Calculated properties

At the BLYP level, Zr2SbAs3S12 (Pm, #6) shows a volume of the conventional unit cell of 618.4 Å³, a number of formula units Z of 1 and a volume per atom of 34.36 Å³.
At the GGA-PBEsol level, KNa2Cl3 (Immm, #71) shows a volume of the conventional unit cell (Z = 2) of 298.9 Å³ and a volume per atom of 24.91 Å³.
According to GGA-PBE, IrCu2Al3 (Fmm2, #42) has a volume of the conventional unit cell (24 atoms) of 342.8 Å³.
According to PBE+D3(BJ), VReS2Te2 (Pm, #6) has a volume of the conventional unit cell of 242.0 Å³, a number of formula units Z of 2 and a volume per atom of 20.17 Å³.
According to PET-OMat-S (machine-learned potential), Hf2VC3 (Immm) has a volume of the conventional unit cell of 136.9 Å³ and a number of atoms in the cell of 12.
According to r²SCAN, KNaCdO2 (C2/m, #12) has a volume of the conventional unit cell of 340.0 Å³ and a number of formula units Z of 4.
According to r²SCAN-L, Zn2SnSiAs4 (I-4, #82) has a volume of the conventional unit cell of 376.3 Å³, a number of formula units Z of 2 and a volume per atom of 23.52 Å³.
According to PET-OMat-S (machine-learned potential), HfMoSn2S8 (C2/m, #12) has a volume of the conventional unit cell of 569.7 Å³ and a number of atoms in the cell of 24.
At the r²SCAN level, Ti6Pb2O (P-3m1, #164) shows a volume of the conventional unit cell of 148.7 Å³ and a number of atoms in the cell of 9.
According to GGA-PBEsol, α-Ti (P63/mmc) has a volume of the conventional unit cell (2 atoms) of 33.39 Å³.
According to GGA-PBE, KGdIr2S6 (P4/mmm) has a volume of the conventional unit cell (Z = 1) of 204.7 Å³.
At the r²SCAN level, Ta2S (Pbcm, #57) shows a volume of the conventional unit cell (Z = 12) of 632.9 Å³.
At the HSE level, BaPbSeTe (R3m, #160) shows a volume of the conventional unit cell (hexagonal axes) of 430.4 Å³ and a number of atoms in the cell of 12.
According to r²SCAN0, MnHf7O16 (P1) has a volume of the conventional unit cell (24 atoms) of 268.3 Å³ and a volume per atom of 11.18 Å³.
At the HSE level, MgHgZn2S3Se (Cm, #8) shows a volume of the conventional unit cell (16 atoms) of 366.1 Å³.
According to r²SCAN+rVV10, Cu2HgTeI2 (Cmc21, #36) has a volume of the conventional unit cell of 708.5 Å³ and a number of formula units Z of 4.